First-principles data

compound	symmetry	method	result
TiPdGe	F-43m	DFT (r2SCAN)	cell volume 207.2 Å³; number of atoms in the cell 12
FMgO4Ru	No. 12	DFT (r2SCAN)	conventional cell volume 420.1 Å³; number of atoms in the cell 28
Ge2PdRb2S6	No. 71	rev-vdW-DF2	cell volume V (22 atoms) 628.8 Å³; volume per atom 28.58 Å³
zinc-blende GaSb	F-43m	DFT-PBE	conventional cell volume (Z = 4) 240.1 Å³
Sn2AlTaO6	R-3	rev-vdW-DF2	cell volume V (hexagonal axes) 939.7 Å³; number of formula units Z 6
Hf4N4Sc	No. 87	r2SCAN-L	cell volume V (18 atoms) 231.5 Å³
FeIrMn2	No. 123	DFT (r2SCAN)	volume of the unit cell (Z = 1) 53.00 Å³; volume per atom 13.25 Å³
MgPt2Al	P4/mmm	DFT (LDA)	conventional cell volume 58.06 Å³; number of atoms in the cell 4
SSc3Te	No. 11	DFT (r2SCAN)	unit cell volume 212.0 Å³; number of formula units Z 2; volume per atom 21.20 Å³
Nb3V5	Cmmm	DFT-PBEsol	conventional cell volume 235.2 Å³; number of formula units Z 2
PRuSc	No. 189	DFT (r2SCAN)	volume of the unit cell 133.9 Å³; number of formula units Z 3
hcp Ti	-	hybrid DFT (HSE06)	unit cell volume (2 atoms) 34.37 Å³
AuCa2Pd	No. 225	PET-OMat-S (machine-learned potential)	volume of the conventional unit cell 373.1 Å³; number of atoms in the cell 16
Al3As6Ga2In	No. 156	PET-OMAD-S+D3(BJ) (machine-learned potential)	cell volume V 275.7 Å³; number of formula units Z 1; volume per atom 22.98 Å³
GeO2	Fddd	optB88-vdW	unit cell volume 267.4 Å³; number of atoms in the cell 24
Cl2Rb	No. 139	DFT-PBEsol	volume of the unit cell (12 atoms) 408.7 Å³